DFT results

When ordered AlP₀.₆As₀.₄ (Imm2) is calculated with PET-OMAD-S+D3(BJ) (machine-learned potential), the cell volume V (20 atoms) is 416.6 Å³.

When Rb4KCuO3 (Immm) is calculated with r2SCAN, the unit cell volume (Z = 2) is 434.2 Å³.

We ran PBEsol on CsF₆TlZr (P312) and found that its volume of the conventional unit cell is 213.8 Å³ and its number of formula units Z is 1.

We ran PBE+D3(BJ) on zinc(II) selenide (P4/nmm) and found that its unit cell volume (Z = 2) is 86.11 Å³.

When Pt3Cd3Zn2 (Pmm2) is calculated with PET-OMAD-S (machine-learned potential), the unit cell volume is 128.5 Å³ and the number of formula units Z is 1.

When Al₃Bi₄Ta₃ (Cm) is calculated with r²SCAN+rVV10, the unit cell volume (Z = 16) is 3856 Å³.

When GaSSbSe₂ (P3m1) is calculated with optPBE-vdW, the volume of the unit cell (5 atoms) is 124.3 Å³.

When elemental tin (C2/m) is calculated with LDA, the volume of the conventional unit cell is 549.0 Å³ and the number of atoms in the cell is 16.

We ran PBEsol on sodium hydride (Fm3̄m) and found that its conventional cell volume (Z = 4) is 110.0 Å³ and its volume per atom is 13.75 Å³.

When CuSnF6 (P-31c) is calculated with SevenNet-l3i5 (machine-learned potential), the cell volume is 218.1 Å³, the number of formula units Z is 2 and the volume per atom is 13.63 Å³.

When InScSe₂ (R3̄m) is calculated with HSE06, the cell volume V (hexagonal axes) is 307.5 Å³ and the number of atoms in the cell is 12.

We ran PBEsol on Co₂Fe₃ (I4/mmm) and found that its cell volume is 109.5 Å³ and its number of formula units Z is 2.

We ran MACE-MPA-0 (machine-learned potential) on Al₅As₅B₂P₂ (R3m) and found that its unit cell volume (hexagonal axes, 42 atoms) is 837.2 Å³.

When potassium niobium oxide (Pm3̄m) is calculated with BLYP, the volume of the unit cell is 67.20 Å³ and the number of formula units Z is 1.

When BiFeO₆PbSr (F4̄3m) is calculated with r2SCAN (remark: not the ground state; doubtful: the run may have ended in a false, metastable or unconverged electronic or spin state), the volume of the conventional unit cell is 542.0 Å³, the number of formula units Z is 4 and the volume per atom is 13.55 Å³.

When MgO₂Zn (C2/m) is calculated with SevenNet-l3i5+D3(BJ) (machine-learned potential), the volume of the conventional unit cell is 154.4 Å³, the number of formula units Z is 4 and the volume per atom is 9.650 Å³.